Crystal	Space group	Method	Density [g/cm³]	Energy above competing phases [meV/atom]
Fe2OF4	I-42m	r2SCAN+U	2.71	119